Compound & Symmetry & Method & ε_inf & Refr. index & Birefringence δ & Normal-incidence reflectivity from ε_∞ & Optical polarizability [Å³ per formula unit] \\
\hline
monoclinic Y2SrTe4 & P2/m, No. 10 & HSE06 hybrid DFT & 6.51 & 2.55 & 0.296 & 0.191 & 39.3 \\
monoclinic AgBSe2 & C2/c, No. 15 & HSE06 hybrid DFT & 7.19 & 2.68 & 0.326 & 0.209 & 12.7 \\
monoclinic GeSb4S7 & P21/m, No. 11 & HSE06 hybrid DFT & 10.3 & 3.21 & 0.843 & 0.276 & 52.7 \\
monoclinic FeK2F5 & C2/m, No. 12 & HSE06 hybrid DFT & 2.15 & 1.47 & 0.017 & 0.036 & 7.89 \\